Calculated properties

Cu₂Ge₂Sm (#139)
functional: HISS
remark: not the ground state
atomic volume: 18 A^3/atom

CeCl₈Li₂Sn (#2)
functional: r²SCAN
r2SCAN-calculated gap in the absence of spin-orbit effects: 0.49 eV

CsSe₃TbZn (#63), at 600 kelvin
functional: r2SCAN+rVV10
frequency below which phonons contribute 50% of κ_L in 100 nm grains: 44 cm⁻¹
frequency below which phonons contribute 90% of κ_L in 100 nm grains: 136 cm⁻¹

BrClS₂Ta (#2)
functional: r2SCAN+rVV10
atomic volume: 23 A^3/atom

CrGaO₆Ta (#102)
functional: r2SCAN+U shifted to the HSE06 gap
calculated absorption onset energy minus bandgap: 0.00 eV
E_onset (direct absorption, α = 10/μm): 2.33 eV
direct contribution to the absorption coefficient at 589 nm: 3.9 per μm
theoretical maximum power conversion efficiency of a 0.5 μm thick solar cell from direct absorption: 26.3 %

Cs3TlCa2Br9 (P-3m1)
functional: HSE06
calculated smallest valence-to-conduction band separation at the same k-point: 0.85 eV
calculated band gap with SOC: 0.67 eV

CN₂OY₄ (#139)
functional: r²SCAN
N 2p orbital occupancy per atom: 4.2
occupied N 2p band center relative to the Fermi level: -2.43 eV

Pt2Au3 (R-3m)
functional: r²SCAN
bulk elastic modulus: 193 GPa

Cs3NaBe2Cl8 (P-3m1)
functional: r2SCAN+rVV10
energy separation between the two highest valence bands: 0.00 eV

thallous sulfide (#194)
functional: r2SCAN+rVV10
modulus of elasticity in shear: 8 GPa
modulus of elasticity: 21 GPa

Sc2Rh4Ga3 (C2/m)
functional: r²SCAN
ħω_p (intraband, unscreened): 3.39 eV
minimum unscreened plasma energy over polarizations: 3.26 eV
lowest plasmon energy: 14.56 eV
negative of the ratio of the real to the imaginary part of the permittivity at 633 nm: 0.01
total solar absorptance of an opaque surface: 46 %
daylight transmittance of a 10 nm film: 27 %

CrO₃V (#161)
functional: r2SCAN+U
calculated band gap E_g: 1.5 eV